Simulation summary

According to HSE06+BSE, AlBN2 in Cm (-0.5% biaxial strain in the (010) plane) has a binding energy of the first direct exciton of 0.581 eV and a n at 589 nm including e–h interaction of 2.295. According to r²SCAN, Ce₃ThO₈ in Pm-3m has a formation energy from the elements of -3.83 eV atom⁻¹.